First-principles data

According to r2SCAN+rVV10, CaPb4Te5 (I4/mmm) has a V_zz(Ca) of -0.26 ×10²¹ V/m², a Ca quadrupolar asymmetry parameter η_Q of 0.00, an absolute value of eQV_zz/h at the calcium nucleus of 0.255 MHz and a max. NQR freq. (Ca) of 0.055 MHz.

At the r2SCAN+U level, Li2MnCr(PO4)2 (P21/m) shows a V_zz(Mn) of 3.89 ×10²¹ V/m², a Mn quadrupolar asymmetry parameter η_Q of 0.47, an absolute value of eQV_zz/h at the manganese nucleus of 31.0 MHz, a max. NQR freq. (Mn) of 8.94 MHz, a V_zz(Cr) of 8.37 ×10²¹ V/m² and a Cr quadrupolar asymmetry parameter η_Q of 0.18.

According to DFT (r2SCAN), YHfNi2 (P4/mmm) has a V_zz(Ni) of -3.40 ×10²¹ V/m², a Ni quadrupolar asymmetry parameter η_Q of 0.00, an absolute value of eQV_zz/h at the nickel nucleus of 13.3 MHz and a max. NQR freq. (Ni) of 6.66 MHz.

According to DFT (r2SCAN), Sr₃Pd₈Cu (R3m, No. 160) has a V_zz(Cu) of -0.69 ×10²¹ V/m², a Cu quadrupolar asymmetry parameter η_Q of 0.00, an absolute value of eQV_zz/h at the copper nucleus of 3.69 MHz and a max. NQR freq. (Cu) of 1.85 MHz.

At the DFT (r2SCAN) level, SrYCuSe3 (Pnma) shows a V_zz(Cu) of -1.01 ×10²¹ V/m², a Cu quadrupolar asymmetry parameter η_Q of 0.68, an absolute value of eQV_zz/h at the copper nucleus of 5.39 MHz and a max. NQR freq. (Cu) of 2.90 MHz.

At the DFT (r2SCAN) level, Hf₂Pt₉Ga (P4/mmm, No. 123) shows a V_zz(Ga) of 0.28 ×10²¹ V/m², a Ga quadrupolar asymmetry parameter η_Q of 0.00, an absolute value of eQV_zz/h at the gallium nucleus of 1.17 MHz and a max. NQR freq. (Ga) of 0.587 MHz.

At the r2SCAN+rVV10 level, TlBaZnBr₅ (C2/c, No. 15) shows a V_zz(Tl) of 14.1 ×10²¹ V/m², a Tl quadrupolar asymmetry parameter η_Q of 0.64, a V_zz(Ba) of -9.50 ×10²¹ V/m², a Ba quadrupolar asymmetry parameter η_Q of 0.38, an absolute value of eQV_zz/h at the barium nucleus of 54.2 MHz and a max. NQR freq. (Ba) of 27.8 MHz.

At the DFT (r2SCAN) level, MgNbB4 (P6/mmm) shows a V_zz(Mg) of 0.25 ×10²¹ V/m², a Mg quadrupolar asymmetry parameter η_Q of 0.00, an absolute value of eQV_zz/h at the magnesium nucleus of 1.22 MHz, a max. NQR freq. (Mg) of 0.367 MHz, a V_zz(Nb) of 3.61 ×10²¹ V/m² and a Nb quadrupolar asymmetry parameter η_Q of 0.00.